DFT results

monoclinic Ba6PdP (space group C2/m) was studied in r2SCAN+rVV10, where its mean atoms-in-molecules (AIM) basin volume for Ba equals 54.3 Å^3, its mean atoms-in-molecules (AIM) basin volume for Pd equals 47.8 Å^3 and its mean atoms-in-molecules (AIM) basin volume for P equals 43.7 Å^3.